First-principles data

[r2SCAN meta-GGA] AlMn (space group P4/mmm) (remark: not the ground state): magnetic moment per formula unit = 0.00 μB
[r2SCAN meta-GGA] Ag₃Al (space group Pm3̄m): magnetic moment per formula unit = 0.00 μB
[r2SCAN meta-GGA] Au₅BiK₁₂ (space group Immm) (remark: the magnetic order is undecided): magnetic moment per formula unit = 1.04 μB
[r2SCAN meta-GGA] In₂O₃Ti (space group Pnma): magnetic moment per formula unit = 0.00 μB
[HSE06+D3] S₂SeSnSr (space group Pnma): magnetic moment per formula unit = 0.00 μB
[r2SCAN meta-GGA] KPRu (space group P4/nmm): magnetic moment per formula unit = 0.00 μB
[DFT (PBEsol)] Mo₃NO₃ (space group P6₃/m): magnetic moment per formula unit = 0.00 μB
[LAK] CsRb2MnO4 (space group I-42m) (remark: other calculations of this phase find no net moment): magnetic moment per formula unit = 2.0 μB
[r²SCAN+rVV10] LiPtSnY (space group F4̄3m): magnetic moment per formula unit = 0.00 μB
[r²SCAN+U] Cu3ZnW4O16 (space group P1): magnetic moment per formula unit = 0.00 μB
[DFT (PBE)] PNF2 (space group Cmc21): magnetic moment per formula unit = 0.00 μB
[DFT (PBEsol)] MnCo2Ga8 (space group Cmmm) (remark: other calculations of this phase find no net moment): magnetic moment per formula unit = 1.13 μB
[r2SCAN meta-GGA] C14 Mn₂Sc (remark: in its own antiferromagnetic order): magnetic moment per formula unit = 0.00 μB
[r2SCAN meta-GGA] Hf4TiN5 (space group I4/m): magnetic moment per formula unit = 0.41 μB
[r2SCAN meta-GGA] Al₂MgO₄ (space group R3̄m): magnetic moment per formula unit = 0.00 μB
[r2SCAN meta-GGA] CrB2 (space group Pmmn): magnetic moment per formula unit = 0.00 μB